Task: estimate the HSE06 with spin–orbit coupling result for mixed-valence perovskite CsAuI3.
Answer: intrinsic a-axis conductivity normalised by the relaxation time τ at 600 K 0.023 ×10¹⁸ per Ω m s, intrinsic a-axis conductivity normalised by the relaxation time τ at 900 K 0.40 ×10¹⁸ per Ω m s, intrinsic c-axis conductivity normalised by the relaxation time τ at 600 K 0.00073 ×10¹⁸ per Ω m s and intrinsic c-axis conductivity normalised by the relaxation time τ at 900 K 0.013 ×10¹⁸ per Ω m s

Task: estimate the r²SCAN result for the (001) surface plane of orthorhombic Ca2MgPd2 [Immm].
Answer: electron work function 2.40 eV

Task: estimate the HSE result for rhombohedral Rb3CaY3Te7 [R3m].
Answer: calculated band gap 1.18 eV

Task: estimate the HSE result for hexagonal Hf2GaB6 [P6/mmm].
Answer: bulk modulus 199 GPa

Task: estimate the r²SCAN result for orthorhombic V2Se5 [Pmmn].
Answer: conduction-band effective mass 0.95 mₑ

Task: estimate the HSE result for triclinic KAg2MnCl6 [P1].
Answer: calculated band gap in one spin channel 4.28 eV

Q: What does r2SCAN+rVV10 with HSE06 band edges give for hexagonal GaN(10-10) on top of LiC(101)?
A: The valence band offset (GaN relative to LiC) is 1.19 eV and the conduction band offset (GaN relative to LiC) is -0.251 eV.

Task: estimate the r2SCAN with HSE06 band edges result for O_i in monoclinic ZnWO4 [P2/c] (remark: further charges may be stable).
Answer: zero-phonon line for hole capture in charge state -2 2.94 eV, Franck–Condon relaxation energy on hole trapping by the -2 charge state 1.19 eV, mean phonon energy of the q → q + 1 hole-capture transition with q = -2 48 meV, lower bound on the electron–phonon coupling strength (Huang–Rhys S) for hole capture at defect charge -2 24.9, classical nonradiative hole-trapping barrier (defect charge -2 before capture) 0.65 eV and luminescence peak if a centre of charge -2 captures a hole radiatively 1.76 eV

Task: estimate the r2SCAN+rVV10 result for monoclinic C12H8MnN4S2 [C2/c].
Answer: magnetic moment per atom 0.00 μ_B/atom

Task: estimate the r²SCAN result for V_O⁰ (site 2 of 4) in monoclinic Mg5Zn3O8 [P2/m] (simulation box of 32 atoms).
Answer: calculated largest gap near EF 2.414 eV and calculated ε(lowest unoccupied) − ε(highest occupied) 2.414 eV

Q: What does HSEsol give for monoclinic Ga2Si2O7 [C2/m]?
A: The calculated band gap is 5.58 eV.

Q: What does r2SCAN with HSE06 band edges give for V_F in tetragonal SrZnF4 [I41/a] (Δμ at the growth limit of lowest defect ΔHf) (remark: further charges may be stable)?
A: The ΔHf (EF = E_VBM + Eg/2) is -0.23 eV.

Task: estimate the r²SCAN result for Bi2B8O15 [P-1].
Answer: band center of the strongest IR absorption 1259 1/cm, absolute infrared intensity of the most intense band 3481 km/mol, sum of IR intensities 26189 km/mol and wavenumber of the highest-lying longitudinal polar phonon 1558 1/cm

Task: estimate the GGA-PBEsol result for tetragonal PtS (+1.5% shear deformation between [110] and [001]).
Answer: min. optical phonon freq. at Γ (imag. as negative) 107.7 1/cm

Task: estimate the r²SCAN result for cubic In7AlP8 [F-43m].
Answer: slope of Eg(T) at 300 K from lattice expansion alone -0.07 meV/K, implicit (lattice dilation) part of the zero-point bandgap correction -25 meV and thermal expansion contribution to the band gap renormalization at 300 K (including zero-point expansion) -32 meV

Q: What does HSE give for a random alloy of Bi0.2Sb1.8Te3 [R-3m]?
A: The calculated bandgap bowing coefficient b is 0.32 eV.